Simulation summary

Calculations on CuRb₂F₄ in Cmce, No. 64 with r²SCAN with spin–orbit coupling yield an orbital moments (spins along a, Cu) of 0.034 μB and an orbital moments (spins along b, Cu) of 0.061 μB.
Calculations on ZnAuCuMn in F-43m, No. 216 with r²SCAN with spin–orbit coupling yield an orbital moments (spins along a, Mn) of -0.013 μB, an orbital moments (spins along a, Cu) of 0.003 μB and an orbital moments (spins along a, Au) of 0.031 μB.
Calculations on CoScAs in Pnma, No. 62 with r²SCAN with spin–orbit coupling yield an orbital moments (spins along b, Co) of 0.054 μB.
With r²SCAN with spin–orbit coupling, we obtain for RhNiSr₂ in R3m, No. 160 an orbital moments (spins along c, Ni) of 0.014 μB and an orbital moments (spins along a, Ni) of 0.017 μB.
Calculations on Al₂IrV in Fm-3m, No. 225 with r²SCAN with spin–orbit coupling yield an orbital moments (spins along a, V) of 0.044 μB, an orbital moments (spins along a, Ir) of 0.010 μB and an orbital moments (spins along a, Al) of -0.002 μB.
With r²SCAN with spin–orbit coupling, we obtain for Sn₂MnHf₅ in I4/mcm, No. 140 an orbital moments (spins along c, Mn) of -0.031 μB and an orbital moments (spins along a, Mn) of -0.032 μB.
With r²SCAN with spin–orbit coupling, we obtain for CuCo₄Nb in F-43m, No. 216 an orbital moments (spins along a, Nb) of -0.016 μB, an orbital moments (spins along a, Co) of 0.072 μB and an orbital moments (spins along a, Cu) of 0.005 μB.
Calculations on Pd₈Fe₂Zr in C2/m, No. 12 with r²SCAN with spin–orbit coupling yield an orbital moments (spins along b, Zr) of -0.003 μB and an orbital moments (spins along [103], Zr) of -0.003 μB.
Calculations on Ni₉Co₂Fe in P4/mmm, No. 123 with r²SCAN with spin–orbit coupling yield an orbital moments (spins along c, Co) of 0.091 μB and an orbital moments (spins along a, Co) of 0.090 μB.
With r²SCAN with spin–orbit coupling, we obtain for RhFe₄Hf₅ in P4/mmm, No. 123 an orbital moments (spins along c, Rh) of 0.006 μB and an orbital moments (spins along a, Rh) of 0.002 μB.
With r²SCAN with spin–orbit coupling, we obtain for Zr5Mn4Cu in P4/mmm an orbital moments (spins along c, Cu) of 0.002 μB and an orbital moments (spins along a, Cu) of 0.005 μB.
With r²SCAN with spin–orbit coupling, we obtain for CoPt3 in P63/mmc an orbital moments (spins along a, Pt) of 0.081 μB.
With r²SCAN with spin–orbit coupling, we obtain for Cr₂MgO₆ in C2/m, No. 12 an orbital moments (spins along b, Cr) of -0.013 μB and an orbital moments (spins along [0.24 0 1], Cr) of -0.009 μB.
Calculations on V₅NiS₈ in F-43m, No. 216 with r²SCAN with spin–orbit coupling yield an orbital moments (spins along a, Ni) of 0.054 μB.
With r²SCAN with spin–orbit coupling, we obtain for η-Fe₃Nb₃N in Fd-3m, No. 227 an orbital moments (spins along a, Nb) of 0.003 μB.
Calculations on Pd₈Co in I4/mmm, No. 139 with r²SCAN with spin–orbit coupling yield an orbital moments (spins along c, Co) of 0.085 μB and an orbital moments (spins along [110], Co) of 0.078 μB.
Calculations on PtFe₃ in Pmmm, No. 47 with r²SCAN with spin–orbit coupling yield an orbital moments (spins along a, Pt) of 0.102 μB.
With r²SCAN with spin–orbit coupling, we obtain for GaMnV₂ in Immm, No. 71 an orbital moments (spins along b, V) of -0.026 μB and an orbital moments (spins along a, V) of -0.023 μB.
Calculations on FeNaN in P2₁/c, No. 14 with r²SCAN with spin–orbit coupling yield an orbital moments (spins along [1 0 −2], Fe) of 0.038 μB, an orbital moments (spins along [1 0 −2], N) of 0.003 μB, an orbital moments (spins along b, Fe) of 0.027 μB and an orbital moments (spins along b, N) of -0.001 μB.
Calculations on NiCo₃La₂P₄ in P-4m2, No. 115 with r²SCAN with spin–orbit coupling yield an orbital moments (spins along c, Ni) of 0.027 μB and an orbital moments (spins along a, Ni) of 0.008 μB.
With r²SCAN with spin–orbit coupling, we obtain for CrAuSe₂ in R-3m, No. 166 an orbital moments (spins along a, Se) of 0.001 μB.
With r²SCAN with spin–orbit coupling, we obtain for Ti2MnCo in Fm-3m an orbital moments (spins along c, Mn) of -0.003 μB and an orbital moments (spins along a, Mn) of 0.000 μB.
With r²SCAN with spin–orbit coupling, we obtain for TiCrN in P4/nmm, No. 129 an orbital moments (spins along c, Ti) of -0.002 μB and an orbital moments (spins along a, Ti) of -0.005 μB.
Calculations on CrHf₆Si₂ in P-62m, No. 189 with r²SCAN with spin–orbit coupling yield an orbital moments (spins along [210], Cr) of -0.098 μB and an orbital moments (spins along c, Cr) of -0.087 μB.
Calculations on ThCr2Si2-type Ni₂KSe₂ with r²SCAN with spin–orbit coupling yield an orbital moments (spins along c, Ni) of 0.088 μB, an orbital moments (spins along c, Se) of -0.003 μB and an orbital moments (spins along a, Ni) of 0.052 μB.
With r²SCAN with spin–orbit coupling, we obtain for HfCrZn4 in F-43m an orbital moments (spins along a, Hf) of -0.054 μB and an orbital moments (spins along a, Cr) of -0.054 μB.
With r²SCAN with spin–orbit coupling, we obtain for Cr₃NiAg₂Se₈ in R-3m, No. 166 an orbital moments (spins along c, Ag) of 0.005 μB and an orbital moments (spins along a, Ag) of 0.005 μB.
Calculations on Hf2Fe3Ru in P63/mmc with r²SCAN with spin–orbit coupling yield an orbital moments (spins along c, Fe) of 0.049 μB, an orbital moments (spins along a, Fe) of 0.064 μB and an orbital moments (spins along a, Ru) of 0.008 μB.
With r²SCAN with spin–orbit coupling, we obtain for Ni₆MnHf in P6₃/mmc, No. 194 an orbital moments (spins along c, Hf) of -0.008 μB.
Calculations on CrCuBaTe₃ in Cmcm, No. 63 with r²SCAN with spin–orbit coupling yield an orbital moments (spins along b, Cu) of -0.001 μB, an orbital moments (spins along b, Cr) of 0.031 μB, an orbital moments (spins along a, Cu) of -0.003 μB and an orbital moments (spins along a, Cr) of 0.022 μB.
Calculations on Ir₄FeY₂Si₃ in P-4m2, No. 115 with r²SCAN with spin–orbit coupling yield an orbital moments (spins along c, Fe) of 0.082 μB and an orbital moments (spins along a, Fe) of 0.077 μB.
With r²SCAN with spin–orbit coupling, we obtain for VFe4Ga3 in Fmmm an orbital moments (spins along c, Fe) of 0.049 μB.